Computed values

- La$_6$Pt$_2$In (#12): r2SCAN meta-GGA energy above the ground-state hull 82 meV atom⁻¹, cohesion energy 4.85 eV per atom, DOS at the Fermi level 0.84 per eV per atom, bare Sommerfeld coefficient 17.91 mJ/(mol K²), mass per unit volume 8.27 g cm⁻³, formation energy with SOC -0.688 eV per atom
- DyY$_2$In$_3$Te$_6$ (#12): r2SCAN+rVV10 (remark: 4f levels left out) energy above the ground-state hull 19 meV atom⁻¹, DOS at the Fermi level 0.015 per eV per atom, bare Sommerfeld coefficient 0.4 mJ/(mol K²), mass per unit volume 6.05 g cm⁻³, formation energy with SOC -1.127 eV per atom
- WC-type RuB, pressurized to 4.5 GPa: PBEsol+DMFT coefficient of the T-linear term in the electronic heat capacity 1.344 mJ/(mol K²)
- MgTaO (#8): PET-MAD, harmonic, at constant volume, on a structure that the potential relaxed and DFT didn't harmonic phonon heat capacity at 298 K calculated with a machine-learned potential 60.9 J/(mol K)